Simulation summary

PBE run on Al10P8SbAs (Pm) finished: volume of the unit cell (20 atoms) = 438.8 Å³
r2SCAN run on NaInZrSe3 (P2_1/m) finished: volume of the unit cell = 309.2 Å³, number of atoms in the cell = 12, volume per atom = 25.77 Å³
PBEsol run on GeSi5 (P3m1) finished: volume of the unit cell (Z = 1) = 122.7 Å³
HSE12 run on rhombohedral potassium metaniobate (R3m) finished: cell volume V (hexagonal axes, 15 atoms) = 192.8 Å³, volume per atom = 12.85 Å³
r2SCAN+U run on CrMoO4Cl (C2/m) finished: unit cell volume = 460.0 Å³, number of atoms in the cell = 28, volume per atom = 16.43 Å³
PBE run on IrCu (P-6m2) finished: unit cell volume = 27.14 Å³, number of formula units Z = 1
PBEsol run on RuNiAl2 (P4/mmm) finished: cell volume V = 50.13 Å³, number of formula units Z = 1
r2SCAN run on Mo2GaC MAX phase (P63/mmc) finished: unit-cell volume (8 atoms) = 106.2 Å³, volume per atom = 13.28 Å³